{"formula": "Ga5AlN6", "sg": "P31m", "xc": "r²SCAN", "conventional cell volume (12 atoms) [Å³]": 135.1}